Calculated properties

At the r2SCAN+rVV10 level, monoclinic CaBiO2Br [P2_1/m] shows a total magnetic moment of 0.00 μB per formula unit.